DFT results

Within r2SCAN with HSE06 band edges, a Mg-for-Sc substitution in Sr$_{2}$ScGaO$_{5}$ [Ima2] (remark: further charges may be stable) is found to have an unpaired electron number in the q = 0 state of 1 and an unpaired electron number in the q = -1 state of 0.00. A N-for-O substitution in Li$_{8}$Nb$_{2}$O$_{9}$ [P$\bar{1}$] (lattice site 2i, frac. coords [0.1, 0.38, 0.66]) was studied in r2SCAN with HSE06 band edges (remark: further charges may be stable), where its unpaired electron number in the q = +3 state equals 2, its unpaired electron number in the q = +2 state equals 1, its unpaired electron number in the q = 0 state equals 1 and its unpaired electron number in the q = -1 state equals 0.00. The Ag self-interstitial in Ag$_{4}$SiO$_{4}$ [P4$_{2}$/n] was studied in r2SCAN with HSE06 band edges, where its unpaired electron number in the q = +1 state equals 0.00 and its unpaired electron number in the q = 0 state equals 1. Within r2SCAN+rVV10 with HSE06 band edges, interstitial O in CuAsO4 [C2/m] is found to have an unpaired electron number in the q = +1 state of 1 and an unpaired electron number in the q = 0 state of 0.00. Within r2SCAN with HSE06 band edges, N on O's site in Au2O3 [Fdd2] (site 16b at 0.02 0.33 0.13) is found to have an unpaired electron number in the q = 0 state of 1 and an unpaired electron number in the q = -1 state of 0.00. A missing Hf atom in CeHf$_{3}$O$_{8}$ [P$\bar{1}$] (lattice site 2i, frac. coords [0.23, 0.71, 0.99]) was studied in r2SCAN with HSE06 band edges (remark: further charges may be stable), where its unpaired electron number in the q = +2 state equals 0.00, its unpaired electron number in the q = +1 state equals 1, its unpaired electron number in the q = 0 state equals 0.00, its unpaired electron number in the q = -1 state equals 1 and its unpaired electron number in the q = -4 state equals 0.00. A missing In atom in CuInSiS$_{4}$ [I$\bar{4}$] was studied in r2SCAN with HSE06 band edges (remark: further charges may be stable), where its unpaired electron number in the q = +1 state equals 0.00, its unpaired electron number in the q = -1 state equals 0.00, its unpaired electron number in the q = -2 state equals 1 and its unpaired electron number in the q = -3 state equals 0.00. F on S's site in 3R-MoSeS [R3m] was studied in r2SCAN+rVV10 with HSE06 band edges, where its unpaired electron number in the q = +1 state equals 0.00, its unpaired electron number in the q = 0 state equals 1 and its unpaired electron number in the q = -1 state equals 0.00. Within r2SCAN+rVV10 with HSE06 band edges, a C-for-O substitution in alpha-PtO$_{2}$ [P6$_{3}$mc] (Wyckoff position 2b at (1/3, 2/3, 0.39)) (remark: further charges may be stable) is found to have an unpaired electron number in the q = 0 state of 0.00 and an unpaired electron number in the q = -1 state of 1. Interstitial Au in RbAuBr4 [P21/c] was studied in r2SCAN+rVV10 with HSE06 band edges (remark: further charges may be stable), where its unpaired electron number in the q = +2 state equals 1, its unpaired electron number in the q = +1 state equals 0.00 and its unpaired electron number in the q = 0 state equals 1. An Al-for-Ge substitution in KGeH$_{3}$ [P2$_{1}$/m] was studied in r2SCAN with HSE06 band edges, where its unpaired electron number in the q = +1 state equals 0.00, its unpaired electron number in the q = 0 state equals 1 and its unpaired electron number in the q = -1 state equals 0.00. V on Cu's site in Y3Cu3Sb4 [I-43d] was studied in r2SCAN with HSE06 band edges, where its unpaired electron number in the q = 0 state equals 4 and its unpaired electron number in the q = -1 state equals 5. Within r2SCAN+rVV10 with HSE06 band edges, the Te self-interstitial in Y$_{2}$TeSe$_{2}$ [Immm] (remark: further charges may be stable) is found to have an unpaired electron number in the q = +4 state of 0.00, an unpaired electron number in the q = +1 state of 1, an unpaired electron number in the q = 0 state of 0.00, an unpaired electron number in the q = -1 state of 1 and an unpaired electron number in the q = -2 state of 0.00. The Se self-interstitial in ZnBe$_{2}$Se$_{3}$ [Cc] was studied in r2SCAN with HSE06 band edges (remark: further charges may be stable), where its unpaired electron number in the q = +2 state equals 0.00, its unpaired electron number in the q = +1 state equals 1, its unpaired electron number in the q = 0 state equals 0.00 and its unpaired electron number in the q = -2 state equals 0.00. O vacancy in V2O5 [C2/m] (site 4i at 0.15 0 0.48) was studied in r2SCAN+rVV10 with HSE06 band edges (remark: further charges may be stable), where its unpaired electron number in the q = +2 state equals 0.00 and its unpaired electron number in the q = +1 state equals 1. A missing F atom in Ba$_{2}$ScO$_{3}$F [I4mm] was studied in r2SCAN with HSE06 band edges, where its unpaired electron number in the q = +1 state equals 0.00, its unpaired electron number in the q = 0 state equals 1 and its unpaired electron number in the q = -1 state equals 0.00.